Task: estimate the r²SCAN result for VPd2Pt2 (P4/n) (2 + 2 superlattice).
Answer: volumetric mass density 14.82 g/cm3, average distance from each atom to its closest neighbor 2.677 Å, a 6.180 Å, lattice constant c 7.675 Å, average nearest-neighbor distance around Pt (CN = 12) 2.747 Å and average nearest-neighbor distance around Pd (CN = 12) 2.753 Å

Q: What does HSE give for the (20-1) surface of Sc2Si9B36C (Cm) (ending in half a plane of Sc over Si, from the bulk band edges)?
A: The surface IP is 5.51 eV.